First-principles data

compound & symmetry & functional & remark & magnetic moment [Bohr magnetons per atom] \\
\hline
ErMoB₃ & P2₁/m & DFT (PBE) & 4f moments left out & 0.00 \\
CsCu$_{2}$I$_{3}$ & Cmcm & DFT (r2SCAN) & - & 0.00 \\
TmNiBe$_{2}$ & R$\bar{3}$m & DFT (PBE) & 4f moments left out & 0.00 \\
CsMoO$_{2}$(PO$_{4}$) & Fddd & DFT (r2SCAN) & - & 0.00 \\
Cu4TeS3 & R-3m & r2SCAN+rVV10 & - & 0.00 \\
KY$_{2}$SbTe$_{2}$ & P$\bar{3}$m1 & DFT (r2SCAN) & - & 0.00 \\
Ta3W2 & I4/mmm & DFT (r2SCAN) & - & 0.00 \\
Na5FeO3 & Cm & DFT (r2SCAN) & - & 0.00 \\
CsHgBi & P$\bar{6}$m2 & r2SCAN+rVV10 & - & 0.00 \\
Na$_{3}$Ag$_{3}$Sb$_{2}$ & R$\bar{3}$m & r2SCAN+rVV10 & - & 0.00 \\
La3Pt2Si6 & P-4m2 & DFT (r2SCAN) & - & 0.00 \\
FeF3 & Cmmm & DFT (r2SCAN) & - & 0.00 \\
RhBe & Pm-3m & DFT (r2SCAN) & - & 0.00 \\
BaIn$_{2}$Se$_{4}$ & Pnma & r2SCAN+rVV10 & - & 0.00 \\
Bi$_{2}$Hf$_{5}$S$_{13}$ & P2/m & r2SCAN+rVV10 & - & 0.00 \\
Fe6NiAs & I4/mmm & DFT (r2SCAN) & - & 2.18 \\
Na2Cd3Mo3F18 & C2 & r2SCAN+U & the magnetic order is undecided & 0.00 \\
ScTiN & R$\bar{3}$m & DFT (r2SCAN) & the magnetic order is undecided & 0.06 \\
Rb$_{2}$AgRhBr$_{6}$ & P$\bar{3}$m1 & DFT (PBEsol) & - & 0.00 \\
RbCd$_{3}$RhO$_{5}$ & P2/m & DFT (r2SCAN) & - & 0.00 \\
antifluorite sodium polonide & - & r2SCAN+rVV10 & - & 0.00 \\
Na$_{3}$CoO$_{3}$ & P$\bar{1}$ & DFT (r2SCAN) & - & 0.00 \\
SmIrSi3 & I4mm & DFT (r2SCAN) & 4f moments left out & 0.00 \\
ordered Cs$_{1.75}$Na$_{1.25}$Se & F$\bar{4}$3m & DFT (PBE) & - & 0.00 \\
KCuS$_{2}$ & Cmcm & DFT (r2SCAN) & - & 0.00 \\
KPt$_{2}$Te$_{2}$ & P6$_{3}$/mmc & DFT (r2SCAN) & - & 0.00 \\
tungsten oxytribromide & P4$_{2}$/mnm & r2SCAN+rVV10 & - & 0.00 \\
TlHg$_{2}$SbF$_{6}$ & P$\bar{3}$1m & r2SCAN+rVV10 & - & 0.00 \\
cobalt tetrafluoride & Cmce & DFT (r2SCAN) & - & 0.00 \\
CsRb$_{3}$F$_{3}$ & Pm$\bar{3}$m & DFT (r2SCAN) & - & 0.12 \\
Hf$_{3}$As$_{2}$Te$_{2}$ & R$\bar{3}$m & r2SCAN+rVV10 & - & 0.00 \\
HfZr$_{2}$B$_{4}$Cl$_{2}$ & P$\bar{3}$m1 & optB86b-vdW & - & 0.00 \\